Calculated properties

triclinic CuGeF₆ (P-1) | r2SCAN | phonon entropy at 50 K 12.8 J/(mol K) | phonon entropy at 100 K 46.4 J/(mol K) | phonon entropy at 200 K 117.6 J/(mol K) | phonon entropy at 298 K 176.0 J/(mol K) | phonon entropy at 600 K 299.2 J/(mol K) | phonon entropy at 1000 K 397.6 J/(mol K)
monoclinic Cr₂VSe₄ (C2/m) | r2SCAN | phonon entropy at 50 K 16.8 J/(mol K) | phonon entropy at 100 K 65.8 J/(mol K) | phonon entropy at 200 K 155.4 J/(mol K) | phonon entropy at 298 K 218.4 J/(mol K) | phonon entropy at 600 K 336.0 J/(mol K) | phonon entropy at 1000 K 424.2 J/(mol K)